Ba₂Zn₃Al₅ (Ibam); r2SCAN; convex hull distance ΔE_hull: 14 meV/atom; E_coh: 2.92 eV/atom; electronic DOS g(EF): 0.39 per eV per atom; band-structure Sommerfeld coefficient γ_band: 9.2 mJ/(mol K²); density: 4.44 g/cm^3
La₂Mo₂C₃ (C2/m); r2SCAN; convex hull distance ΔE_hull: 22 meV/atom; E_coh: 6.26 eV/atom; electronic DOS g(EF): 0.32 per eV per atom; band-structure Sommerfeld coefficient γ_band: 5.32 mJ/(mol K²); density: 7.26 g/cm^3
MoRuRhIr (Pmmm); r2SCAN; convex hull distance ΔE_hull: 73 meV/atom; E_coh: 6.33 eV/atom; electronic DOS g(EF): 0.56 per eV per atom; band-structure Sommerfeld coefficient γ_band: 5.24 mJ/(mol K²); density: 14.45 g/cm^3; formation energy with SOC: -0.212 eV/atom
Zr₅Ru₄In (P4/mmm); r2SCAN; convex hull distance ΔE_hull: 37 meV/atom; E_coh: 6.23 eV/atom; electronic DOS g(EF): 0.31 per eV per atom; band-structure Sommerfeld coefficient γ_band: 7.3 mJ/(mol K²); density: 8.84 g/cm^3
ScFeGa5 (P4/mmm); r2SCAN; convex hull distance ΔE_hull: 0.0 meV/atom; E_coh: 3.63 eV/atom; electronic DOS g(EF): 0.26 per eV per atom; band-structure Sommerfeld coefficient γ_band: 4.20 mJ/(mol K²); density: 6.58 g/cm^3
La2RhSn4 (Amm2); r2SCAN; convex hull distance ΔE_hull: 29 meV/atom; E_coh: 4.55 eV/atom; electronic DOS g(EF): 0.53 per eV per atom; band-structure Sommerfeld coefficient γ_band: 8.68 mJ/(mol K²); density: 7.49 g/cm^3; formation energy with SOC: -0.788 eV/atom
Ba2AgAl3 (Cm); r2SCAN; convex hull distance ΔE_hull: 46 meV/atom; E_coh: 3.21 eV/atom; electronic DOS g(EF): 0.59 per eV per atom; band-structure Sommerfeld coefficient γ_band: 8.34 mJ/(mol K²); density: 4.38 g/cm^3
V₃CrGa₂C₂ (P3m1); r2SCAN; convex hull distance ΔE_hull: 27 meV/atom; E_coh: 5.26 eV/atom; electronic DOS g(EF): 0.57 per eV per atom; band-structure Sommerfeld coefficient γ_band: 10.72 mJ/(mol K²); density: 6.52 g/cm^3
La6Cu6O17 (C2/m); r2SCAN; convex hull distance ΔE_hull: 69 meV/atom; E_coh: 5.53 eV/atom; electronic DOS g(EF): 0.14 per eV per atom; band-structure Sommerfeld coefficient γ_band: 9.9 mJ/(mol K²); density: 6.03 g/cm^3
BaAuGa₂ (Cmcm); r2SCAN; convex hull distance ΔE_hull: 65 meV/atom; E_coh: 3.37 eV/atom; electronic DOS g(EF): 0.40 per eV per atom; band-structure Sommerfeld coefficient γ_band: 3.76 mJ/(mol K²); density: 7.92 g/cm^3; formation energy with SOC: -0.599 eV/atom
Ni₃Te₂ (Ibam); r2SCAN; convex hull distance ΔE_hull: 67 meV/atom; E_coh: 3.79 eV/atom; electronic DOS g(EF): 0.67 per eV per atom; band-structure Sommerfeld coefficient γ_band: 7.90 mJ/(mol K²); density: 8.69 g/cm^3; formation energy with SOC: -0.085 eV/atom
Fe₂Pt₈Cu (C2/m); r2SCAN; convex hull distance ΔE_hull: 48 meV/atom; E_coh: 5.55 eV/atom; electronic DOS g(EF): 0.70 per eV per atom; band-structure Sommerfeld coefficient γ_band: 18.1 mJ/(mol K²); density: 17.98 g/cm^3; formation energy with SOC: -0.197 eV/atom